Computed values

crystalline Ti3Ru–a-HfO2 interface, with 4.5 O/nm² at the interface by r²SCAN with HSE06 band edges (remark: a learned potential made the glass; doubtful) => hole barrier height 4.208 eV
crystalline ZrN on amorphous HfSiO4 by r²SCAN with HSE06 band edges (remark: a learned potential made the glass; doubtful) => hole barrier height 5.00 eV
OsW–a-HfO2 interface by r²SCAN with HSE06 band edges (remark: a learned potential made the glass; doubtful) => hole barrier height 3.662 eV
monoclinic BiO2(100) contacted by orthorhombic Pd7Se4(100) by r²SCAN+rVV10 with HSE06 band edges (remark: this method failed a lab check: a barrier's change between two metals on one substrate) => hole barrier height 2.03 eV
crystalline Ti–a-ZrO2 interface, with 4.5 O/nm² at the interface by r²SCAN with HSE06 band edges (remark: a learned potential made the glass; doubtful) => hole barrier height 4.237 eV
AgSi–a-Al2O3 interface by r²SCAN with HSE06 band edges (remark: a learned potential made the glass; doubtful) => hole barrier height 4.24 eV
Ir3Y–a-HfSiO4 interface by r²SCAN with HSE06 band edges (remark: a learned potential made the glass; doubtful) => hole barrier height 4.798 eV
a-Hf0.7Tb0.3O1.85 gate dielectric on GaN by r²SCAN with hybrid band edges (remark: a learned potential made the glass; 4f levels left out) => valence-edge offset (barrier for holes from GaN into Hf0.7Tb0.3O1.85) 1.134 eV
crystalline Ru3Pt–a-ZrO2 interface, with 7 O/nm² at the interface by r²SCAN with HSE06 band edges (remark: a learned potential made the glass; doubtful) => hole barrier height 2.183 eV
a-Ti0.7Ga0.3O1.85 gate dielectric on 1L MoTe2 by r²SCAN with hybrid band edges (remark: a learned potential made the glass; this method failed its lab check) => valence-edge offset (barrier for holes from MoTe2 into Ti0.7Ga0.3O1.85) 3.504 eV
orthorhombic Bi2SiO5(100) contacted by anti-ThCr2Si2-type Gd2BiO2(001) by r²SCAN+rVV10 with HSE06 band edges (remark: this method failed a lab check: a barrier's change between two metals on one substrate; 4f levels left out) => hole barrier height 2.88 eV
crystalline IrTc on amorphous Al2O3 by r²SCAN with HSE06 band edges (remark: a learned potential made the glass; doubtful) => hole barrier height 3.426 eV
Mn3La–a-ZrO2 interface by r²SCAN with HSE06 band edges (remark: a learned potential made the glass; doubtful) => hole barrier height 4.356 eV
largely disordered Al3Pb–a-HfO2 interface, with 4.5 O/nm² at the interface by r²SCAN with HSE06 band edges (remark: a learned potential made the glass; doubtful) => hole barrier height 4.363 eV
monolayer Bi2Se3 on TaC(100) by r²SCAN+rVV10 with HSE06 band edges (remark: the sheet didn't stay whole; this method failed a lab check: a barrier's change between two contacts, against spectra) => hole barrier height 1.853 eV
AuBa–a-SiO2 interface by r²SCAN with HSE06 band edges (remark: a learned potential made the glass; doubtful) => hole barrier height 6.32 eV
crystalline IrTc–a-ZrO2 interface, with 7 O/nm² at the interface by r²SCAN with HSE06 band edges (remark: a learned potential made the glass; doubtful) => hole barrier height 2.641 eV
crystalline NbN–a-Al2O3 interface by r²SCAN with HSE06 band edges (remark: a learned potential made the glass; doubtful) => hole barrier height 5.021 eV
a-Si0.8B0.2O1.9 gate dielectric on 4H-SiC by r²SCAN with hybrid band edges (remark: a learned potential made the glass) => valence-edge offset (barrier for holes from 4H-SiC into Si0.8B0.2O1.9) 3.573 eV
crystalline Ru3Al–a-Al2O3 interface, with 7 O/nm² at the interface by r²SCAN with HSE06 band edges (remark: a learned potential made the glass; doubtful) => hole barrier height 3.341 eV
I4/mmm TiAl3(001) on Fm-3m PbS(100) by r²SCAN+rVV10 with HSE06 band edges (remark: this method failed a lab check: a barrier's change between two metals on one substrate) => hole barrier height 0.373 eV
crystalline AuTc–a-ZrO2 interface, with 7 O/nm² at the interface by r²SCAN with HSE06 band edges (remark: a learned potential made the glass; doubtful) => hole barrier height 2.574 eV
largely disordered Ru3Pb–a-HfO2 interface, with 2 O/nm² at the interface by r²SCAN with HSE06 band edges (remark: a learned potential made the glass; doubtful) => hole barrier height 3.169 eV
a-Dy0.7Ge0.3O1.65 gate dielectric on 4H-SiC by r²SCAN with hybrid band edges (remark: a learned potential made the glass; 4f levels left out) => valence-edge offset (barrier for holes from 4H-SiC into Dy0.7Ge0.3O1.65) 2.338 eV